an optimally tuned hybrid (PBE-based) run on AgCSO₃F₃ [R3̄, No. 148] finished: optimally tuned short-range exact-exchange fraction = 41.2 %, WF spread Ω for the orbital used to tune the hybrid = 1.72 Å²